Simulation summary

We ran PBEsol on PtNiCo<sub>2</sub>Si<sub>4</sub> [Pmm2] (superlattice period 2 + 2) and found that its mean nearest-neighbour (NN) distance of platinum for a coordination number of 6 is 2.451 Å.

We ran PBEsol on KH [Fm-3m] and found that its G<sub>VRH</sub> is 11.47 GPa, its VRH Young's modulus is 27.58 GPa, its C<sub>12</sub> is 6.19 GPa, its C<sub>44</sub> is 10.10 GPa, its largest normal-mode wavenumber at the simulation cell's Brillouin-zone center is 659.4 cm^-1 and its Hill-averaged Poisson ratio is 0.202.